{"compound": "tetragonal Rb₂WOCl₅", "space_group": "I4mm", "system": "+1.5% uniaxial strain parallel to [001]", "method": "PET-OMat-S (machine-learned potential)", "average volume per atom [A^3/atom]": 29.9}
{"compound": "HfPt6Al", "space_group": "P4/mmm", "method": "r²SCAN", "shear modulus G [GPa]": 96.8, "Young's modulus [GPa]": 257, "Poisson's ratio σ": 0.33, "crystal density [g cm⁻³]": 18.5, "incompressibility K [GPa]": 247, "universal elastic anisotropy (AU)": 0.38}
{"compound": "Mg4ZrN4", "space_group": "P-1", "system": "Zr vacancy", "method": "r2SCAN with HSE06 band edges", "remark": "further charges may be stable", "charge-state transition level (−3/−4) referenced to the VBM [eV]": 2.40, "charge-state transition level (−3/−4) under the CBM [eV]": 0.01}
{"compound": "K(HF)2(AsF6)", "space_group": "C2/m", "method": "r2SCAN shifted to the HSE06 gap", "nb(589 nm)": 1.34, "refractive index n at 4° from [100] (λ = 589 nm)": 1.35, "refractive index n for 589 nm light polarised almost normal to the a–b plane": 1.38}
{"compound": "HfPt3S3Se5", "space_group": "Pm", "method": "r²SCAN", "theoretical electronic band gap [eV]": 0.40}
{"compound": "hexagonal Na₂Cu₂SeTe", "space_group": "P6̄m2", "method": "HSE", "average volume per atom [A^3/atom]": 22.4}
{"compound": "cubic VOs", "space_group": "Pm3̄m", "method": "r2SCAN + SOC", "spin-only saturation magnetization μ₀M_s [T]": 0.31}
{"compound": "cubic ordered Mg₀.₇₅Cd₀.₂₅S", "space_group": "P4̄3m", "method": "r²SCAN", "average volume per atom [A^3/atom]": 23.2}
{"compound": "orthorhombic MgHfSe₃", "space_group": "Cmc2₁", "method": "r2SCAN+rVV10", "remark": "has imaginary modes", "maximum imaginary frequency in the phonon spectrum (given as negative) [cm-1]": -10, "phonon cutoff frequency [cm-1]": 297, "frequency of the uppermost LO branch as q → 0 [cm-1]": 297}
{"compound": "orthorhombic ordered Ga₀.₅Al₀.₅Br₂", "space_group": "Pnna", "method": "HSE", "enthalpy of formation [eV atom⁻¹]": -1.08}
{"compound": "Y2Pt9Cu", "space_group": "P4/mmm", "method": "r²SCAN", "wavelength of the dip in reflectivity [nm]": 670, "reflectance at the dip [%]": 49}
{"compound": "monoclinic La₂RhSn₃", "space_group": "Cm", "method": "r²SCAN", "width of the photon-energy range with hyperbolic dispersion [eV]": 0.00, "mean ε2 over 800–2500 nm (interband only, no Drude term)": 37}
{"compound": "orthorhombic CsCuS₄", "space_group": "P2₁2₁2₁", "system": "N-for-S substitution (NS), on the 4a site, fractional coordinates 0.15, 0.36, 0.85", "method": "r2SCAN+rVV10 with HSE06 band edges", "charge-state transition level (+1/0) referenced to the VBM [eV]": 0.70, "charge-state transition level (+1/0) under the CBM [eV]": 2.15, "charge-state transition level (0/−1) referenced to the VBM [eV]": 1.64, "charge-state transition level (0/−1) under the CBM [eV]": 1.21}
{"compound": "tetragonal Ca₂Ni₃IrP₄", "space_group": "P4̄m2", "method": "r²SCAN", "theoretical electronic band gap [eV]": 0.00}
{"compound": "monoclinic Au₃P₁₁", "space_group": "Cm", "method": "HSE", "theoretical electronic band gap [eV]": 1.08}
{"compound": "triclinic Pb(AsF₆)F", "space_group": "P1̄", "method": "r2SCAN+rVV10", "CBM effective mass [mₑ]": 1.10}
{"compound": "tetragonal Sr₄Ti₃O₁₀", "space_group": "I4/mmm", "system": "electrons in the conduction band", "method": "HSE06 + SOC", "thermoelectric power at 300 K and a carrier density of 1e+18 cm⁻³ [μV K⁻¹]": -522, "thermoelectric power at 300 K and a carrier density of 1e+19 cm⁻³ [μV K⁻¹]": -325, "thermoelectric power at 300 K and a carrier density of 1e+20 cm⁻³ [μV K⁻¹]": -135, "thermoelectric power at 300 K and a carrier density of 1e+21 cm⁻³ [μV K⁻¹]": -26}
{"compound": "orthorhombic La₂NiRh", "space_group": "Amm2", "method": "r²SCAN", "mean ε2 over 800–2500 nm (interband only, no Drude term)": 27}
{"compound": "monoclinic Sr₃Cu₂Au₄", "space_group": "C2/m", "method": "r²SCAN", "intraband plasma frequency [eV]": 4.95, "Fermi velocity vF (rms) [×10⁵ m/s]": 8.38, "resistivity–mean free path product (ρλ) [×10⁻¹⁶ Ω m²]": 17.4, "lowest free-carrier plasma energy [eV]": 3.78, "maximum plasma frequency [eV]": 5.54, "ρλ product along the best axis [×10⁻¹⁶ Ω m²]": 14.2}
{"compound": "hexagonal AuPbSb", "space_group": "P6₃mc", "method": "r2SCAN+rVV10", "imaginary part of the interband dielectric function at 3 eV": 23, "imaginary part of the interband dielectric function at 5 eV": 4.2}
{"compound": "orthorhombic FeCoB₈", "space_group": "Pmn2₁", "method": "r²SCAN", "average volume per atom [A^3/atom]": 7.2}
{"compound": "Sr4AlIrO8", "space_group": "P21/c", "method": "HSE", "theoretical electronic band gap [eV]": 0.72}
{"compound": "tetragonal MgRh₄Zn₂In", "space_group": "P4/mmm", "method": "r²SCAN", "bulk modulus B0 [GPa]": 170}
{"compound": "hexagonal Ca₅Ir₃O₁₂", "space_group": "P6̄2m", "system": "Hf-for-Ca substitution (HfCa) (7-fold site), substituted fraction x = 1/10", "method": "optB86b-vdW", "remark": "doubtful: the average over energy may be far from the value at the Fermi level itself, and can even change the other way", "average DOS within approximately ±0.4 eV of the Fermi level [states/eV per atom]": 0.489}